DFT results

According to r2SCAN, Zr4TiZn5 (P4/mmm) has a B$_0$ of 114 GPa.
At the r2SCAN+U level, SnMnBi$_2$O$_6$ (R3) shows a B$_0$ of 89 GPa.
At the r2SCAN+rVV10 level, Bi$_2$La$_3$S (P-3m1) shows a B$_0$ of 61 GPa.
At the r2SCAN+rVV10 level, C$_8$H$_2$Mn$_2$O$_6$ (R-3) shows a B$_0$ of 23 GPa.
At the r2SCAN level, WAlYO$_6$ (P-31c) shows a B$_0$ of 171 GPa.
At the PET-MAD-S 1.6 (machine-learned potential) level, InAl$_3$Ru$_4$La$_2$B$_2$ (I4mm) shows a B$_0$ of 118 GPa.
At the r2SCAN level, Ca$_2$GeN$_2$ (Cmce) shows a B$_0$ of 85 GPa.
At the PET-OMAD-S (machine-learned potential) level, In5Br3I2 (C2/m) shows a B$_0$ of 16 GPa.
According to r2SCAN, Mg5Rh4Cu (P4/mmm) has a B$_0$ of 115 GPa.
According to r2SCAN+rVV10, KHg$_2$SO$_3$Cl$_3$ (Cmc2$_1$) has a B$_0$ of 19 GPa.
According to PBEsol, Zn$_2$HgCd$_2$S$_5$ (R3m) has a B$_0$ of 65 GPa.
According to r2SCAN, Tl2O6BrCl (R3m) has a B$_0$ of 23 GPa.